Computed values

When Mg2Pd3Ag [P4/mmm] is calculated with r2SCAN, the first-neighbor distance r(Mg–Pd) is 2.67 Å and the first-neighbor distance r(Pd–Ag) is 2.81 Å.

We ran r2SCAN on SrY₅P₂S₄ [P6₃/mmc, hexagonal] and found that its transparency bandwidth above the lowest plasmon energy is 0.44 eV, its energy width of the hyperbolic regime is 0.00 eV, its metric chroma (C*) is 30, its CIE L* is 34, its CIELAB a* is 17 and its b* value is -25.